When CsNaPdSe2 (space group Imm2) is calculated with DFT (PBEsol), the cell volume V is 282.4 Å³, the number of formula units Z is 2 and the volume per atom is 28.24 Å³. We ran DFT-LDA on SiTi (space group Fm-3m, No. 225) and found that its volume of the conventional unit cell (8 atoms) is 124.3 Å³.